Calculated properties

[vdW-DF2] trigonal BrCoTe (P3m1, no. 156): E_form = -0.38 eV/atom
[r2SCAN+rVV10] orthorhombic MnTa2NbS8 (manganese tantalum niobium sulfide) (Pmm2, no. 25): B0 = 50 GPa
[HSE06+SOC] tetragonal Ag4ZrSe4 (silver zirconium selenide) (I-42m, no. 121), hole carriers: maximum S²σ/τ at 300 K = 10 ×10¹⁰ W/(m K² s), maximum S²σ/τ at 600 K = 27 ×10¹⁰ W/(m K² s), maximum S²σ/τ at 900 K = 38 ×10¹⁰ W/(m K² s)
[r2SCAN] monoclinic BC2La2 (C2/m, no. 12): B quadrupolar coupling magnitude = 3.00 MHz, highest ν_NQR(B) = 1.50 MHz, Vzz(C) = -1.74 ×10²¹ V/m², electric field gradient asymmetry η at the carbon nucleus = 0.23